Simulation summary

We ran r2SCAN with HSE06 band edges on lithium-site manganese (MnLi) in monoclinic LiBa<sub>2</sub>ReN<sub>4</sub> (P2<sub>1</sub>/m) (remark: further charges may be stable) and found that its N<sub>unpaired</sub> (q = +3) is 3, its N<sub>unpaired</sub> (q = +2) is 4, its N<sub>unpaired</sub> (q = +1) is 5 and its N<sub>unpaired</sub> (q = 0) is 4. When Al on C's site in Sc4C3 (I-43d) is calculated with r2SCAN with HSE06 band edges, the N<sub>unpaired</sub> (q = 0) is 1 and the N<sub>unpaired</sub> (q = -1) is 0.00. When oxygen-site nitrogen (NO) in monoclinic LaY<sub>7</sub>O<sub>12</sub> (C2/c) (8f (0.11, 0.13, 0.76)) is calculated with r2SCAN with HSE06 band edges, the N<sub>unpaired</sub> (q = +3) is 2, the N<sub>unpaired</sub> (q = +2) is 1, the N<sub>unpaired</sub> (q = +1) is 0.00, the N<sub>unpaired</sub> (q = 0) is 1 and the N<sub>unpaired</sub> (q = -1) is 0.00. We ran r2SCAN with HSE06 band edges on Mn on In's site in InN (F-43m) (remark: further charges may be stable) and found that its N<sub>unpaired</sub> (q = +2) is 2. When sulfur-site fluorine (FS) in orthorhombic SrS<sub>3</sub> (strontium trisulfide) (Aea2) (Wyckoff site 8b, x = 0.14, y = 0.17, z = 0.64) is calculated with r2SCAN+rVV10 with HSE06 band edges (remark: further charges may be stable), the N<sub>unpaired</sub> (q = 0) is 1 and the N<sub>unpaired</sub> (q = -1) is 0.00. We ran r2SCAN with HSE06 band edges on an aluminum antisite on the silicon site (AlSi) in andalusite (Al<sub>2</sub>SiO<sub>5</sub>) and found that its N<sub>unpaired</sub> (q = +1) is 0.00, its N<sub>unpaired</sub> (q = 0) is 1 and its N<sub>unpaired</sub> (q = -1) is 0.00. When niobium-site chromium (CrNb) in double perovskite Sr<sub>2</sub>InNbO<sub>6</sub> (P2<sub>1</sub>/c) is calculated with r2SCAN with HSE06 band edges (remark: further charges may be stable), the N<sub>unpaired</sub> (q = +1) is 0.00, the N<sub>unpaired</sub> (q = 0) is 1, the N<sub>unpaired</sub> (q = -1) is 2 and the N<sub>unpaired</sub> (q = -2) is 3. We ran r2SCAN with HSE06 band edges on a scandium vacancy (VSc) in thortveitite (scandium disilicate) (C2/m) and found that its N<sub>unpaired</sub> (q = -2) is 1 and its N<sub>unpaired</sub> (q = -3) is 0.00.